First-principles data

Mn2Au3Sb3 (C2/m, #12) by r²SCAN+rVV10 => net magnetization 0.0 μ_B/atom
Fm-3m Ir2P(100) on Fm-3m Fe3Si(100), fit 2 by r²SCAN+rVV10 => interfacial work of separation 6.68 J m-2, minimum interfacial distance 2.52 angstrom, work function difference (Ir2P minus Fe3Si) 0.820 eV
Tl2PtBrCl5 (I4mm) by r²SCAN+rVV10 => mean Bader atomic volume of thallium 29.3 Å3, mean Bader atomic volume of platinum 14.3 Å3, mean Bader atomic volume of bromine 29.3 Å3, mean Bader atomic volume of chlorine 26.4 Å3
NiMnVS4 (Imma, #74) by DFT-r2SCAN => worst-axis resistivity scaling figure of merit ρ_0 × λ 92.2 ×10⁻¹⁶ Ω m², spin polarisation of the current 84 %
Ga5Al6 (C2/m, #12) by DFT-r2SCAN => shortest Ga–Al distance 2.70 angstrom
Ni2CuSn (Pmmn, #59) by DFT-r2SCAN => formation energy per atom -0.1 eV atom⁻¹
Sn3Se2S2 (C2/m) by r²SCAN + SOC (remark: The undoped crystal's own electrons and holes change the coefficient by 10 μV/K or more up to 10¹⁸ per cm³ at 600 K and up to 10¹⁹ at 900 K, and the second set's often at heavier doping and lower temperature too. Those values, of which some even have their sign reversed, hang on the gap, and on giving electrons and holes the same relaxation time. r2SCAN usually makes a gap too narrow. HSE06 gives these bands a gap of 0.94 eV) => undoped Seebeck coefficient at 300 K in the density-of-states scattering model -905 μV/K, undoped Seebeck coefficient at 600 K in the density-of-states scattering model -492 μV/K, undoped Seebeck coefficient at 900 K in the density-of-states scattering model -350 μV/K
SrUZrS6 (P-31c, #163) by r²SCAN+rVV10 => principal component of the electric field gradient at the strontium site 0.21 ×10²¹ V/m², (V_xx − V_yy)/V_zz at the Sr site 0.00, magnitude of e²qQ/h at the Sr site 1.55 MHz, highest nuclear quadrupole resonance frequency of strontium 0.258 MHz, principal component of the electric field gradient at the uranium site -5.58 ×10²¹ V/m², (V_xx − V_yy)/V_zz at the U site 0.00